Calculated properties

Cd3MnO4 (space group No. 47) / PBEsol / total spin moment: 0.00 μB per formula unit
Co3Ba2O5 (space group No. 71) / OFR2 (remark: another spin order may be lower) / total spin moment: 6.69 μB per formula unit
Fe4Hf3Ge4 (space group No. 71) / r²SCAN / total spin moment: 0.00 μB per formula unit
La2Ru3CoZn4 (space group P-4m2) / PBEsol+SOC (remark: doubtful; another spin order may be lower) / total spin moment: 0.97 μB per formula unit
TiNbO4 (space group R-3m) / revPBE (remark: another spin order may be lower) / total spin moment: 1.00 μB per formula unit
Zn2SiO4-III / r²SCAN / total spin moment: 0.00 μB per formula unit
Re2MoSe2Te4 (space group P3m1) / HSE06 (remark: another spin order may be lower) / total spin moment: 1.76 μB per formula unit
Ti7Hf3O20 (space group No. 13) / HSEsol / total spin moment: 0.00 μB per formula unit
VAs (space group No. 63) / r²SCAN / total spin moment: 0.00 μB per formula unit
ErRu2GaC (space group Cmcm) / r²SCAN (remark: another spin order may be lower) / total spin moment: 3.21 μB per formula unit
CuAlCl4 (space group Pna21) / r2SCAN+rVV10 / total spin moment: 0.00 μB per formula unit
PRhF6 (space group No. 148) / HSE06 (remark: another spin order may be lower) / total spin moment: 2.0 μB per formula unit